DFT results

1. Cs2Pb3 (C2/c): r²SCAN calculated min. direct gap 0.23 eV, calculated E_g^SOC 0.10 eV
2. In₁₄Sn₅S₂₆ (Cm), Mössbauer hyperfine parameters of 119Sn: r²SCAN mean IS (vs. CaSnO₃ or SnO₂) 3.78 mm/s
3. α-boron suboxide: AFQMC on cohesion (with the RPA's size correction) AFQMC cohesive energy 6.28 eV/atom, relative correlation contribution to the cohesive energy 26 %
4. LaNiAlN (P4/nmm): r²SCAN R at λ = 450 nm 34 %, R at λ = 550 nm 32 %, R at λ = 633 nm 31 %, R at λ = 650 nm 31 %
5. CrTiN₂ (Pm), at the lattice parameters of CrWN₂: OFR2 electronic density of states near the Fermi level (within about 0.4 eV) 0.337 states/eV per atom, maximum local spin moment 2.364 μ_B
6. Rb₃K₅H₈ (R-3m), T/K = 300: r²SCAN median mean free path (MFP) of heat-conducting phonons 23 nm, median group velocity of heat-carrying phonons 1.8 km s⁻¹, median relaxation time of heat-carrying phonons 11 ps
7. Ca₂Ni₃RuAs₄ (P-4m2): r²SCAN nearest-neighbour bond length d(Ni–As) 2.35 angstrom, nearest-neighbour bond length d(Ru–As) 2.45 angstrom, nearest-neighbour bond length d(Ca–As) 3.12 angstrom
8. LaAu₄InAl₂ (R-3m): r²SCAN modulus of the indium nuclear quadrupole coupling e²Qq/h 16.8 MHz, highest ν_NQR(In) 2.80 MHz, EFG tensor eigenvalue V_zz for Al 3.47 ×10²¹ V/m², asymmetry parameter of the electric field gradient at Al 0.00, modulus of the aluminum nuclear quadrupole coupling e²Qq/h 12.3 MHz, highest ν_NQR(Al) 3.69 MHz